Calculated properties

| Formula | Symmetry | Method | Total spin moment [μB/formula unit] |
|---|---|---|---|
| L10 FePt | P4/mmm | r²SCAN+rVV10 | 3.53 |
| Na2SiO3 | Cmc21 | r²SCAN | 0.00 |